DFT results

| Crystal | Space group | System | Theory | Remark | Result |
|---|---|---|---|---|---|
| SnHPO4 | P21/c | C_{O} center, 4e (0.49, 0.08, 0.77) | r2SCAN+rVV10 with HSE06 band edges | further charges may be stable | unpaired-spin count for q = +2 0.00; unpaired-spin count for q = +1 1; unpaired-spin count for q = 0 0.00; unpaired-spin count for q = -1 1; unpaired-spin count for q = -2 0.00 |
| Li7NbO6 | R3 | Nb on Li's site, site 3a at 0 0 0 | r2SCAN with HSE06 band edges | The perfect crystal gains by a distortion that a defect or a carrier set off in another calculation, so it is probably unstable at 0 K, and these numbers are for the undistorted form | unpaired-spin count for q = +4 0.00; unpaired-spin count for q = +3 1; unpaired-spin count for q = +2 0.00; unpaired-spin count for q = +1 1; unpaired-spin count for q = 0 0.00; unpaired-spin count for q = -1 1 |
| La2Zn2O5 | Pnma | La_{i} center | r2SCAN with HSE06 band edges | further charges may be stable | unpaired-spin count for q = +3 0.00; unpaired-spin count for q = +2 1 |
| β-SnB4O7 | - | B_{i} center | r2SCAN with HSE06 band edges | further charges may be stable | unpaired-spin count for q = +3 0.00; unpaired-spin count for q = +2 1; unpaired-spin count for q = +1 0.00 |
| delafossite AgScO2 | R-3m | interstitial Ag | r2SCAN with HSE06 band edges | - | unpaired-spin count for q = +1 0.00; unpaired-spin count for q = 0 1; unpaired-spin count for q = -1 0.00 |
| PtSiSb | Pbca | O on Sb's site | r2SCAN with HSE06 band edges | - | unpaired-spin count for q = 0 1; unpaired-spin count for q = -1 0.00 |
| Ag2CdSiSe2S2 | C2 | Eu on Cd's site | r2SCAN with HSE06 band edges | further charges may be stable | unpaired-spin count for q = +1 6; unpaired-spin count for q = 0 7 |
| MgBeO2 | Pna21 | V_{O} center, Wyckoff position 4a (0.11, 0.15, 0.43) | r2SCAN with HSE06 band edges | further charges may be stable | unpaired-spin count for q = +2 0.00; unpaired-spin count for q = +1 1; unpaired-spin count for q = 0 0.00 |
| CsNbB2O6 | Pmn21 | V_{O} center, Wyckoff position 2a (0, 0.94, 0.39) | r2SCAN with HSE06 band edges | further charges may be stable | unpaired-spin count for q = +2 0.00; unpaired-spin count for q = +1 1 |
| RuC4O4 | Ibam | N on O's site, site 8j at 0.09 0.4 0 | r2SCAN+rVV10 with HSE06 band edges | further charges may be stable | unpaired-spin count for q = 0 1; unpaired-spin count for q = -1 0.00 |
| Ba4TiSb4 | P42/nmc | V_{Ba} center | r2SCAN+rVV10 with HSE06 band edges | - | unpaired-spin count for q = +2 0.00; unpaired-spin count for q = 0 0.00; unpaired-spin count for q = -1 1; unpaired-spin count for q = -2 0.00 |
| Y3Ga5O12 | Ia-3d | Cl on O's site | r2SCAN with HSE06 band edges | - | unpaired-spin count for q = +1 0.00; unpaired-spin count for q = 0 1; unpaired-spin count for q = -1 0.00 |
| NaLi2CuBr4 | I-42m | Li_{i} center | r2SCAN+rVV10 with HSE06 band edges | further charges may be stable | unpaired-spin count for q = +1 0.00; unpaired-spin count for q = 0 1 |
| Cs2CdSn3Se8 | P212121 | H_{i} center | r2SCAN+rVV10 with HSE06 band edges | - | unpaired-spin count for q = +1 0.00; unpaired-spin count for q = 0 1; unpaired-spin count for q = -1 0.00 |
| Sr2CoTaO6 | Fm-3m | Ta_{Sr} center | r2SCAN with HSE06 band edges | further charges may be stable | unpaired-spin count for q = +3 0.00; unpaired-spin count for q = +2 3; unpaired-spin count for q = +1 2 |
| M-fergusonite LuNbO4 | - | Ti_{Nb} center | r2SCAN with HSE06 band edges | - | unpaired-spin count for q = +1 0.00; unpaired-spin count for q = 0 1; unpaired-spin count for q = -1 0.00 |
| SrCaSn | Pnma | Sn_{i} center | r2SCAN with HSE06 band edges | - | unpaired-spin count for q = +2 0.00; unpaired-spin count for q = +1 1; unpaired-spin count for q = 0 0.00; unpaired-spin count for q = -1 1; unpaired-spin count for q = -2 0.00 |
| Ba3W2O9 | R-3c | tungsten-site vanadium | r2SCAN with HSE06 band edges | further charges may be stable | unpaired-spin count for q = +1 0.00; unpaired-spin count for q = 0 1; unpaired-spin count for q = -1 0.00; unpaired-spin count for q = -2 1 |
| Zn2VN3 | Cmc21 | vanadium antisite on the zinc site | r2SCAN with HSE06 band edges | further charges may be stable | unpaired-spin count for q = +3 0.00; unpaired-spin count for q = +2 1; unpaired-spin count for q = +1 2 |
| LiMg2RuH7 | P63/mmc | V_{H} center, Wyckoff 2c, x = 1/3, y = 2/3, z = 0.25 | r2SCAN with HSE06 band edges | further charges may be stable | unpaired-spin count for q = +1 0.00; unpaired-spin count for q = 0 1; unpaired-spin count for q = -1 0.00 |
| Ba2GaNbO6 | Fm-3m | V_{Nb} center | r2SCAN with HSE06 band edges | - | unpaired-spin count for q = +3 0.00; unpaired-spin count for q = +1 0.00; unpaired-spin count for q = 0 1; unpaired-spin count for q = -2 1; unpaired-spin count for q = -5 0.00 |
| ordered ZnTe0.5Se0.5 | P3m1 | zinc-site vanadium, on the 1b lattice site, (x, y, z) = (1/3, 2/3, 0.47) | r2SCAN+rVV10 with HSE06 band edges | - | unpaired-spin count for q = +1 2; unpaired-spin count for q = 0 3 |
| Ta2Mo2O11 | R-3m | V_{O} center, Wyckoff position 18h (0.16, 0.84, 0.08) | r2SCAN+rVV10 with HSE06 band edges | further charges may be stable | unpaired-spin count for q = +2 0.00; unpaired-spin count for q = +1 1 |
| ilmenite-type ZnTiO3 | R-3 | interstitial O | r2SCAN with HSE06 band edges | - | unpaired-spin count for q = +1 1; unpaired-spin count for q = 0 0.00; unpaired-spin count for q = -2 0.00 |